Simulation summary

Q: What does LDA give for hexagonal diamond Si [P63/mmc] (+1.5% biaxial strain in the (0001) plane, other dimensions held)?
A: The lowest q = 0 optical phonon frequency ν_opt (minus sign if imaginary) is 98.30 1/cm.

Task: estimate the HSE06 result for O3 Rb2 Te1 [P321, no. 150] (under biaxial strain of +1.5% in the (0001) plane, other dimensions fixed).
Answer: lowest q = 0 optical phonon frequency ν_opt (minus sign if imaginary) 49.26 1/cm

Q: What does MACE-MPA-0 (machine-learned potential) give for ordered PtGe₀.₅Si₀.₅ [Fm-3m, no. 225]?
A: The lowest q = 0 optical phonon frequency ν_opt (minus sign if imaginary) is 27.75 1/cm.

Task: estimate the r2SCAN result for InAl2N3 [P3m1].
Answer: lowest q = 0 optical phonon frequency ν_opt (minus sign if imaginary) 62.57 1/cm, mean electronic dielectric constant ε∞ 5.132 and mean long-wavelength refractive index 2.265

Q: What does SevenNet-l3i5 (machine-learned potential) give for Eu2 O2 Se1 [P-3m1, no. 164] (uniaxially strained by -3% along [11-20], zero transverse strain)?
A: The lowest q = 0 optical phonon frequency ν_opt (minus sign if imaginary) is 90.08 1/cm.

Q: What does PBEsol give for LaAgCdP2 [P3m1]?
A: The lowest q = 0 optical phonon frequency ν_opt (minus sign if imaginary) is 71.77 1/cm.

Q: What does PBEsol give for Mo4 N4 Zr1 [I4/m, no. 87]?
A: The lowest q = 0 optical phonon frequency ν_opt (minus sign if imaginary) is -76.64 1/cm.

Task: estimate the PBEsol result for Ga1 V1 Zr1 [I4/mmm, no. 139] (at the lattice parameters of ZrVSn).
Answer: lowest q = 0 optical phonon frequency ν_opt (minus sign if imaginary) 92.19 1/cm

Q: What does MACE-MPA-0 (machine-learned potential) give for O4 Pt1 Sn1 [Cmmm, no. 65]?
A: The lowest q = 0 optical phonon frequency ν_opt (minus sign if imaginary) is 46.92 1/cm.

Q: What does PBEsol give for Ir5 Ni1 [P4/mmm, no. 123]?
A: The lowest q = 0 optical phonon frequency ν_opt (minus sign if imaginary) is 81.77 1/cm.

Q: What does PBEsol give for F6 Li1 Tl1 Zr1 [P312, no. 149]?
A: The lowest q = 0 optical phonon frequency ν_opt (minus sign if imaginary) is 48.14 1/cm.

Q: What does HSE06 give for Ba2Mg3In [R-3m]?
A: The lowest q = 0 optical phonon frequency ν_opt (minus sign if imaginary) is 74.66 1/cm.

Q: What does PBEsol give for NbZr2TiN4 [Pmm2]?
A: The lowest q = 0 optical phonon frequency ν_opt (minus sign if imaginary) is 145.0 1/cm.

Q: What does r2SCAN give for Al2 As1 Ga1 In1 Sb3 [Pm, no. 6]?
A: The lowest q = 0 optical phonon frequency ν_opt (minus sign if imaginary) is 37.74 1/cm.

Task: estimate the PBEsol result for Co3 V2 [Cmcm, no. 63].
Answer: lowest q = 0 optical phonon frequency ν_opt (minus sign if imaginary) 109.1 1/cm

Task: estimate the PET-MAD-S 1.6 (machine-learned potential) result for N1 V1 Zr2 [Immm, no. 71].
Answer: lowest q = 0 optical phonon frequency ν_opt (minus sign if imaginary) 150.4 1/cm

Q: What does PBEsol give for Hf2 O1 Zr2 [P4/mmm, no. 123]?
A: The lowest q = 0 optical phonon frequency ν_opt (minus sign if imaginary) is 108.6 1/cm, the phonon resistivity ρph perpendicular to c at room temperature is 18.45 μΩ·cm, the phonon-limited resistivity along the c axis at room temperature is 18.16 μΩ·cm, the EPC constant λ is 0.391 and the mean free path of electrons at room temperature is 6.210 nm.

Task: estimate the r2SCAN result for Cd1 O8 Sn3 Zn1 [Cm, no. 8] (+0.5% [010] uniaxial strain).
Answer: lowest q = 0 optical phonon frequency ν_opt (minus sign if imaginary) 100.1 1/cm, mean electronic dielectric constant ε∞ 3.959 and mean long-wavelength refractive index 1.990

Q: What does PET-OMat-S (machine-learned potential) give for Be3 Cd1 Te4 [Pmm2, no. 25]?
A: The lowest q = 0 optical phonon frequency ν_opt (minus sign if imaginary) is 46.89 1/cm.

Task: estimate the HISS result for δ-AuSn (uniaxially strained by +3% along [1-100], zero transverse strain).
Answer: lowest q = 0 optical phonon frequency ν_opt (minus sign if imaginary) 45.39 1/cm

Q: What does SG4 give for Sr3SbBr3 [Pm-3m]?
A: The lowest q = 0 optical phonon frequency ν_opt (minus sign if imaginary) is 35.89 1/cm, the mean electronic dielectric constant ε∞ is 4.995, the mean long-wavelength refractive index is 2.235 and the birefringence (ne − no) is 0.000.

Q: What does r2SCAN give for As1 La6 P3 Se2 [C2, no. 5] (+1.6% isotropic strain within the (100) plane)?
A: The lowest q = 0 optical phonon frequency ν_opt (minus sign if imaginary) is 90.18 1/cm.

Task: estimate the HSE06 result for Rh1 Sn2 [I4/mcm, no. 140] (+2% isotropic strain within the (001) plane).
Answer: lowest q = 0 optical phonon frequency ν_opt (minus sign if imaginary) 74.31 1/cm

Task: estimate the r2SCAN result for kesterite Cu₂ZnGeTe₄ (uniaxially strained by +2% along [100], zero transverse strain).
Answer: lowest q = 0 optical phonon frequency ν_opt (minus sign if imaginary) 57.34 1/cm

Q: What does PBEsol give for Ag1 La1 Y1 Zn1 [F-43m, no. 216]?
A: The lowest q = 0 optical phonon frequency ν_opt (minus sign if imaginary) is 76.89 1/cm, the EPC constant λ is 0.664 and the mean free path of electrons at room temperature is 2.657 nm.

Task: estimate the r2SCAN result for La1 Lu1 S3 [Cmcm, no. 63].
Answer: lowest q = 0 optical phonon frequency ν_opt (minus sign if imaginary) 53.99 1/cm, mean electronic dielectric constant ε∞ 6.614 and mean long-wavelength refractive index 2.572

Task: estimate the PBEsol result for Li3NbO4 [I4/mmm] (at 4.5 GPa).
Answer: lowest q = 0 optical phonon frequency ν_opt (minus sign if imaginary) -49.62 1/cm

Task: estimate the PBEsol result for Li1 Na2 S4 Ta1 [P-42m, no. 111] (uniaxially strained by +2% along [100], zero transverse strain).
Answer: lowest q = 0 optical phonon frequency ν_opt (minus sign if imaginary) 45.32 1/cm

Task: estimate the r2SCAN result for Ag5Sn [P-62m].
Answer: lowest q = 0 optical phonon frequency ν_opt (minus sign if imaginary) 61.27 1/cm

Task: estimate the GFN1-xTB (tight binding) result for wurtzite InP (-2.4% [11-20] uniaxial strain).
Answer: lowest q = 0 optical phonon frequency ν_opt (minus sign if imaginary) 44.77 1/cm

Task: estimate the HSEsol result for Ba1 Co2 Ge2 [I4/mmm, no. 139].
Answer: lowest q = 0 optical phonon frequency ν_opt (minus sign if imaginary) 109.3 1/cm

Task: estimate the r2SCAN result for Cu1 In1 Ir1 Zr1 [F-43m, no. 216].
Answer: lowest q = 0 optical phonon frequency ν_opt (minus sign if imaginary) 86.03 1/cm